Simulation summary

Calculations on RuSi2 (Fm-3m) with SCAN yield a unit cell volume of 177.3 Å³ and a number of atoms in the cell of 12.

Calculations on Co3PtNi2Cu2Al8 (I4mm) with MACE-MPA-0 (machine-learned potential) yield a unit cell volume of 397.5 Å³ and a number of formula units Z of 2.

With DFT-r2SCAN, we obtain for SnAuSc (P-62m) a unit cell volume (9 atoms) of 189.9 Å³ and a volume per atom of 21.10 Å³.

Calculations on Cs2TiO3 (Cmcm) with DFT-r2SCAN yield a unit cell volume (24 atoms) of 475.2 Å³.